r2SCAN predicts that KPbB5O9 in P21/c, #14 has a bulk modulus (K) of 26.1 GPa. r2SCAN predicts that Ba2AgBiO6 in C2/m has a bulk modulus (K) of 57.1 GPa. r2SCAN predicts that barium zirconate in Imma, #74 has a bulk modulus (K) of 160 GPa. r2SCAN gives La2NiTiS5 in Cmc21, #36 a bulk modulus (K) of 80.4 GPa.